{"formula": "Ca2Zn3STe4", "sg": "R3m", "xc": "PBEsol+D3", "unit-cell volume (hexagonal axes, 30 atoms) [Å³]": 921.0}
{"formula": "Mg4SnSiO8", "sg": "P3m1", "xc": "rigid-ion Morse (force field)", "unit cell volume [Å³]": 163.2, "number of atoms in the cell": 14}
{"formula": "GeSiP2", "sg": "R3m", "xc": "r2SCAN", "conventional cell volume (hexagonal axes) [Å³]": 266.3, "number of formula units Z": 3, "volume per atom [Å³]": 22.19}
{"formula": "Fr2Tl2I3Br", "sg": "Pm", "xc": "r2SCAN", "unit cell volume [Å³]": 402.2, "number of formula units Z": 1}
{"formula": "NaZr8In4Al2N4", "sg": "Pmm2", "xc": "PBEsol", "unit cell volume [Å³]": 360.1, "number of atoms in the cell": 19}
{"formula": "BaGa2Ge2", "sg": "P-3m1", "xc": "MACE-MPA-0 (machine-learned potential)", "unit cell volume (Z = 1) [Å³]": 129.5}
{"formula": "holmium magnesium sulfide Ho4MgS7", "sg": "Cm", "xc": "HSE06", "unit cell volume [Å³]": 519.6, "number of formula units Z": 2}
{"formula": "Pd-In-Sn compound Pd8In2Sn", "sg": "C2/m", "xc": "r2SCAN", "volume of the conventional unit cell (Z = 2) [Å³]": 357.1}